Within DFT-r2SCAN, filled skutterudite SrOs4Sb12 (remark: metallic, and in good metals electrons carry most of the heat) is found to have a bulk modulus divided by modulus of rigidity of 2.04, a P-wave velocity VP of 4.36 km/s, a transverse elastic wave velocity vt of 2.37 km/s, a vm of 2.65 km/s, a Debye temperature of 272 K and an amorphous limit of the lattice thermal conductivity of 0.60 W/(m·K).
tetragonal ZrWRh6 (P4/mmm, No. 123) was studied in DFT-r2SCAN (remark: metallic, and in good metals electrons carry most of the heat), where its bulk modulus divided by modulus of rigidity equals 1.74, its P-wave velocity VP equals 6.09 km/s, its transverse elastic wave velocity vt equals 3.48 km/s, its vm equals 3.86 km/s, its Debye temperature equals 471 K and its amorphous limit of the lattice thermal conductivity equals 1.2 W/(m·K).
MgInBr3 (Pnma) was studied in r2SCAN+rVV10, where its bulk modulus divided by modulus of rigidity equals 1.77, its P-wave velocity VP equals 2.88 km/s, its transverse elastic wave velocity vt equals 1.63 km/s, its vm equals 1.82 km/s, its Debye temperature equals 178 K and its amorphous limit of the lattice thermal conductivity equals 0.37 W/(m·K).
Within r2SCAN+U, NiIrO4 (Cmmm) is found to have a bulk modulus divided by modulus of rigidity of 2.20, a P-wave velocity VP of 6.04 km/s, a transverse elastic wave velocity vt of 3.21 km/s, a vm of 3.59 km/s, a Debye temperature of 490 K and an amorphous limit of the lattice thermal conductivity of 1.5 W/(m·K).
Within DFT-r2SCAN, BaMgPt2Ga2 (P-3m1) (remark: metallic, and in good metals electrons carry most of the heat) is found to have a bulk modulus divided by modulus of rigidity of 2.55, a P-wave velocity VP of 3.67 km/s, a transverse elastic wave velocity vt of 1.86 km/s, a vm of 2.09 km/s, a Debye temperature of 224 K and an amorphous limit of the lattice thermal conductivity of 0.53 W/(m·K).
Within r2SCAN+U+rVV10, monoclinic Co(OH)2 (C2/m, No. 12) is found to have a bulk modulus divided by modulus of rigidity of 1.76, a P-wave velocity VP of 5.51 km/s, a transverse elastic wave velocity vt of 3.13 km/s, a vm of 3.48 km/s, a Debye temperature of 521 K and an amorphous limit of the lattice thermal conductivity of 1.7 W/(m·K).
Within DFT-r2SCAN, orthorhombic MgNi3In2 (Cmmm, No. 65) (remark: metallic, and in good metals electrons carry most of the heat) is found to have a bulk modulus divided by modulus of rigidity of 2.68, a P-wave velocity VP of 4.75 km/s, a transverse elastic wave velocity vt of 2.37 km/s, a vm of 2.66 km/s, a Debye temperature of 323 K and an amorphous limit of the lattice thermal conductivity of 0.88 W/(m·K).
Within r2SCAN+rVV10, orthorhombic SrCaZnSb2 (Cmc21, No. 36) is found to have a bulk modulus divided by modulus of rigidity of 1.52, a P-wave velocity VP of 3.99 km/s, a transverse elastic wave velocity vt of 2.37 km/s, a vm of 2.62 km/s, a Debye temperature of 253 K and an amorphous limit of the lattice thermal conductivity of 0.51 W/(m·K).
orthorhombic AuAlS2 (Ibam, No. 72) was studied in r2SCAN+rVV10, where its bulk modulus divided by modulus of rigidity equals 1.74, its P-wave velocity VP equals 3.18 km/s, its transverse elastic wave velocity vt equals 1.82 km/s, its vm equals 2.02 km/s, its Debye temperature equals 217 K and its amorphous limit of the lattice thermal conductivity equals 0.49 W/(m·K).
La2SF4 (R-3m) was studied in DFT-r2SCAN, where its bulk modulus divided by modulus of rigidity equals 2.31, its P-wave velocity VP equals 5.39 km/s, its transverse elastic wave velocity vt equals 2.82 km/s, its vm equals 3.16 km/s, its Debye temperature equals 371 K and its amorphous limit of the lattice thermal conductivity equals 0.96 W/(m·K).
Within DFT-r2SCAN, monoclinic CaAg(SeO3)2 (C2/c, No. 15) is found to have a bulk modulus divided by modulus of rigidity of 3.79, a P-wave velocity VP of 3.64 km/s, a transverse elastic wave velocity vt of 1.61 km/s, a vm of 1.81 km/s, a Debye temperature of 219 K and an amorphous limit of the lattice thermal conductivity of 0.63 W/(m·K).
Within DFT-r2SCAN, hexagonal BiSF (P63mc, No. 186) is found to have a bulk modulus divided by modulus of rigidity of 2.83, a P-wave velocity VP of 3.30 km/s, a transverse elastic wave velocity vt of 1.62 km/s, a vm of 1.82 km/s, a Debye temperature of 194 K and an amorphous limit of the lattice thermal conductivity of 0.47 W/(m·K).